DFT results

We ran DFT (r2SCAN) on the (120) Ba₂In₅Zn₃ surface (Ibam) and found that its work function is 3.51 eV. We ran DFT (r2SCAN) on the (101) Al₂Ba₃SiSn surface (Imm2) (top layer Ba, then Sn) and found that its work function is 2.38 eV. We ran DFT (r2SCAN) on the (100) Ba₂InIr₂Sn₃ surface (Cm) (top layer Ba, then InSn) and found that its work function is 2.06 eV. When the (221) surface of NbW3 (Pm-3n) is calculated with DFT (r2SCAN), the work function is 4.18 eV. We ran DFT (r2SCAN) on the (012) AuSc₂ surface (Pnma) and found that its work function is 3.43 eV. When the (021) GeHfSi surface (Cmcm) is calculated with DFT (r2SCAN), the work function is 4.76 eV. When the (101) surface of La3Co2B2N3 (I4/mmm) (ending in half a plane of N over La and Co) is calculated with DFT (r2SCAN), the work function is 2.78 eV. We ran DFT (r2SCAN) on the (101̄0) AuGaHf surface (P6̄m2) (top layer half a layer of Au, then Hf) and found that its work function is 4.83 eV. We ran DFT (r2SCAN) on the (112̄0) Co₄GaGe₃ surface (R3) (top layer Ge, then CoGe) and found that its work function is 4.82 eV. We ran DFT (r2SCAN) on the (001) surface of ScNbCo2Bi2 (Pmn21) (ending in half a plane of Co over ScBi) and found that its work function is 3.59 eV. When the (130) O₅Sc₄ surface (I4/m) is calculated with DFT (r2SCAN), the work function is 2.22 eV. When the (101) As₂Ba₂MnO₂Zn₂ surface (I4/mmm) (top layer As, then Zn) is calculated with DFT (r2SCAN), the work function is 2.65 eV. When the (12̄1) BiHg₈ surface (P1̄) is calculated with r2SCAN+rVV10, the work function is 4.27 eV. We ran DFT (r2SCAN) on the (210) Si₂ThY surface (P2₁/m) and found that its work function is 3.39 eV. We ran DFT (r2SCAN) on the (001) surface of EuPd2Sb2 (P4/nmm) (ending in Pd over 2 Sb) and found that its work function is 4.34 eV. We ran DFT (r2SCAN) on the (112̄) In₂Tm₁₃ surface (P1̄) and found that its work function is 3.44 eV.